When RhCuTeO₆ [P-31c] is calculated with r2SCAN meta-GGA, the formation energy is -0.86 eV per atom.
We ran r2SCAN meta-GGA on Pd2CuZn3Ga3 [P-62m] and found that its formation energy is -0.26 eV per atom.
When CrCaF₆ [R-3] is calculated with r2SCAN+rVV10, the formation energy is -3.35 eV per atom.
When KCuHgF6 [P312] is calculated with r2SCAN meta-GGA, the formation energy is -1.99 eV per atom.
When W₂NbGe₂Si₄ [Fmm2] is calculated with GGA-PBEsol, the formation energy is -0.36 eV per atom.
When CuCr₂V [Cmme] is calculated with r2SCAN meta-GGA, the formation energy is 0.04 eV per atom.
When TlV5S8 [Cm] is calculated with r2SCAN meta-GGA, the formation energy is -1.17 eV per atom.
When MgCu₂SiS₄ [Pmn2₁] is calculated with MS2, the formation energy is -0.72 eV per atom.
We ran r2SCAN meta-GGA on ScGdO₃ [Imma] and found that its formation energy is -3.75 eV per atom.
When Rh₁₂Ti₃Sc [P4/mmm] is calculated with r2SCAN meta-GGA, the formation energy is -0.66 eV per atom.
When Ga₂Cd₃As₂Se₂S [Cm] is calculated with r2SCAN meta-GGA, the formation energy is -0.62 eV per atom.
When tolovkite (IrSbS) [P2₁3] is calculated with HSE06 hybrid DFT, the formation energy is -0.67 eV per atom.